NaP [P2₁2₁2₁], no spin by r2SCAN => theoretical smallest direct gap 1.23 eV
O₁₈Ru₇Sr₂ [P-1] by HSE06 => theoretical smallest direct gap 1.15 eV
C₈H₁₅N₃O₂S [P-1] by HSE06 => theoretical smallest direct gap 4.18 eV, theoretical band gap including spin-orbit coupling 4.15 eV
NaLaCu2O4 [I4/mmm] by r2SCAN+U => theoretical smallest direct gap 1.48 eV